First-principles data

Compound  Symmetry  Functional  Result
triclinic Ag5Al4  P-1, triclinic  DFT (r2SCAN)  Ag 4d PDOS at E_F (states/eV/Ag atom) 0.034; Al 3p PDOS at E_F (states/eV/Al atom) 0.22
triclinic CuNiSe2  P-1, triclinic  DFT (r2SCAN)  Cu 3d PDOS at E_F (states/eV/Cu atom) 0.27; Ni 3d PDOS at E_F (states/eV/Ni atom) 0.85; Se 4p PDOS at E_F (states/eV/Se atom) 0.49
tetragonal CuSn4V  P4/mcc, tetragonal  DFT (r2SCAN)  V 3d PDOS at E_F (states/eV/V atom) 1.07; Cu 3d PDOS at E_F (states/eV/Cu atom) 0.14; Sn 5s PDOS at E_F (states/eV/Sn atom) 0.10; Sn 5p PDOS at E_F (states/eV/Sn atom) 0.34
orthorhombic CMn2  Pbcn, orthorhombic  DFT (r2SCAN)  Mn 3d PDOS at E_F (states/eV/Mn atom) 0.63; C 2p PDOS at E_F (states/eV/C atom) 0.13
orthorhombic Pd5Pt6Zn  Immm, orthorhombic  DFT (r2SCAN)  Pd 4d PDOS at E_F (states/eV/Pd atom) 1.39; Pt 5d PDOS at E_F (states/eV/Pt atom) 1.60; Zn 3d PDOS at E_F (states/eV/Zn atom) 0.012
monoclinic LaNi2Sn2  P21/m, monoclinic  DFT (r2SCAN)  La 5d PDOS at E_F (states/eV/La atom) 0.75; La 4f PDOS at E_F (states/eV/La atom) 0.091; Ni 3d PDOS at E_F (states/eV/Ni atom) 0.59; Sn 5s PDOS at E_F (states/eV/Sn atom) 0.041; Sn 5p PDOS at E_F (states/eV/Sn atom) 0.39
monoclinic Bi3SbTe2Y6  C2/m, monoclinic  r²SCAN+rVV10  Te 5p PDOS at E_F (states/eV/Te atom) 0.061
orthorhombic AuCaLaPt  Amm2, orthorhombic  DFT (r2SCAN)  Ca 3d PDOS at E_F (states/eV/Ca atom) 0.41; La 5d PDOS at E_F (states/eV/La atom) 1.04; La 4f PDOS at E_F (states/eV/La atom) 0.10; Pt 5d PDOS at E_F (states/eV/Pt atom) 0.11; Au 5d PDOS at E_F (states/eV/Au atom) 0.046
trigonal F9KRb3Zn2  P-3m1, trigonal  DFT (r2SCAN)  Zn 3d PDOS at E_F (states/eV/Zn atom) 0.58; F 2p PDOS at E_F (states/eV/F atom) 0.31
monoclinic Pd7Si4Zr3  C2/m, monoclinic  DFT (r2SCAN)  Zr 4d PDOS at E_F (states/eV/Zr atom) 0.88; Pd 4d PDOS at E_F (states/eV/Pd atom) 0.28; Si 3p PDOS at E_F (states/eV/Si atom) 0.37
tetragonal Ca2Ga3HfPt4  P-4m2, tetragonal  DFT (r2SCAN)  Ca 3d PDOS at E_F (states/eV/Ca atom) 0.38; Hf 5d PDOS at E_F (states/eV/Hf atom) 1.16; Pt 5d PDOS at E_F (states/eV/Pt atom) 0.25; Ga 4s PDOS at E_F (states/eV/Ga atom) 0.041; Ga 4p PDOS at E_F (states/eV/Ga atom) 0.51
triclinic CoO6OsSr2  P-1, triclinic  r²SCAN+U  Sr 4d PDOS at E_F (states/eV/Sr atom) 0.024; Co 3d PDOS at E_F (states/eV/Co atom) 0.10; Os 5d PDOS at E_F (states/eV/Os atom) 0.65; O 2p PDOS at E_F (states/eV/O atom) 0.11
orthorhombic La2SnZn5  Cmcm, orthorhombic  DFT (r2SCAN)  La 5d PDOS at E_F (states/eV/La atom) 0.91; La 4f PDOS at E_F (states/eV/La atom) 0.094; Zn 3d PDOS at E_F (states/eV/Zn atom) 0.008; Sn 5s PDOS at E_F (states/eV/Sn atom) 0.009; Sn 5p PDOS at E_F (states/eV/Sn atom) 0.24
Mo2Mn3Fe  P63/mmc  DFT (r2SCAN)  Mo 4d PDOS at E_F (states/eV/Mo atom) 0.68; Mn 3d PDOS at E_F (states/eV/Mn atom) 0.70; Fe 3d PDOS at E_F (states/eV/Fe atom) 0.64
Ba4MgZn3  P4/mmm  DFT (r2SCAN)  Ba 5d PDOS at E_F (states/eV/Ba atom) 0.92; Zn 3d PDOS at E_F (states/eV/Zn atom) 0.005
Sr2CaAg2  P4/mbm  DFT (r2SCAN)  Sr 4d PDOS at E_F (states/eV/Sr atom) 0.75; Ca 3d PDOS at E_F (states/eV/Ca atom) 0.76; Ag 4d PDOS at E_F (states/eV/Ag atom) 0.031